Computed values

Compound & Space group & Theory & Result \\
\hline
C16H10Br2F4N6O2 & P-1 & r2SCAN+rVV10 & shear modulus 5.3 GPa; Young's modulus 14.1 GPa; Poisson ratio 0.34; density 2.10 g/cm³; hydrostatic bulk modulus 13.0 GPa; universal anisotropy index 6.1 \\
Rh3InSnSe2 & R-3m & DFT (r2SCAN) & shear modulus 54.5 GPa; Young's modulus 140 GPa; Poisson ratio 0.29; density 8.86 g/cm³; hydrostatic bulk modulus 110 GPa; universal anisotropy index 0.25 \\
Nb5Sb4 & I4/m & DFT (r2SCAN) & shear modulus 51 GPa; Young's modulus 132 GPa \\
Nb3Pd2Cu & P4/mmm & DFT (r2SCAN) & shear modulus 69.7 GPa; Young's modulus 187 GPa; Poisson ratio 0.34; density 9.82 g/cm³; hydrostatic bulk modulus 195 GPa; universal anisotropy index 3.5 \\
Na12LiTl6 & R-3 & r2SCAN+rVV10 & shear modulus 8 GPa; Young's modulus 21 GPa \\
tetragonal La$_2$ZnTi$_3$O$_{10}$ & I$\bar{4}$m2 & DFT (r2SCAN) & shear modulus 72.9 GPa; Young's modulus 189 GPa; Poisson ratio 0.29; density 5.46 g/cm³; hydrostatic bulk modulus 140 GPa; universal anisotropy index 1.1 \\
monoclinic Mn$_5$Fe$_2$ & C2/c & DFT (r2SCAN) & shear modulus 40.4 GPa; Young's modulus 106 GPa; Poisson ratio 0.31; density 6.88 g/cm³; hydrostatic bulk modulus 91.5 GPa; universal anisotropy index 6.5 \\
CaAl2P2 & P63/mmc & DFT (r2SCAN) & shear modulus 52.0 GPa; Young's modulus 126 GPa; Poisson ratio 0.21; density 2.43 g/cm³; hydrostatic bulk modulus 73.1 GPa; universal anisotropy index 0.04 \\
wurtzstannite Cu$_2$MnGeS$_4$ & - & DFT (r2SCAN) & shear modulus 30 GPa; Young's modulus 79 GPa \\
rhombohedral Mg$_4$Se$_3$S & R3m & r2SCAN+rVV10 & shear modulus 18 GPa; Young's modulus 48 GPa \\
Cd6InSb4I3 & R3 & DFT (r2SCAN) & shear modulus 11 GPa; Young's modulus 28 GPa \\
HgGeTeO6 & P312 & DFT (r2SCAN) & shear modulus 38 GPa; Young's modulus 105 GPa \\
hexagonal Y$_3$Mg$_3$Pt$_2$Ag & P$\bar{6}$2m & DFT (r2SCAN) & shear modulus 24.7 GPa; Young's modulus 67.3 GPa; Poisson ratio 0.36; density 7.08 g/cm³; hydrostatic bulk modulus 80.9 GPa; universal anisotropy index 0.30 \\
LiNi2Cu3 & R-3m & r2SCAN+rVV10 & shear modulus 63 GPa; Young's modulus 166 GPa \\
monoclinic Mg$_4$Ag$_2$In$_5$ & P2/m & DFT (r2SCAN) & shear modulus 23.0 GPa; Young's modulus 60.3 GPa; Poisson ratio 0.31; density 6.13 g/cm³; hydrostatic bulk modulus 53.3 GPa; universal anisotropy index 0.16 \\
Y3IrO6 & R-3 & DFT (r2SCAN) & shear modulus 37.0 GPa; Young's modulus 99.2 GPa; Poisson ratio 0.34; density 6.83 g/cm³; hydrostatic bulk modulus 46.6 GPa; universal anisotropy index 14 \\